Calculated properties

When a (010)-oriented Ba3Sb2O6 surface (space group P-1, #2) (on: cation) is calculated with r²SCAN, the adsorption energy of CO on a metal or metalloid ion is -0.27 eV, the adsorption energy of H2O on a metal or metalloid ion is -1.08 eV and the adsorption energy of CO on a metal or metalloid ion less that of H2O is 0.81 eV.